{"compound": "MnOCl", "space_group": "P21/m", "method": "r2SCAN+U+rVV10", "shortest Mn–O distance [angstrom]": 1.92, "shortest Mn–Cl distance [angstrom]": 2.26}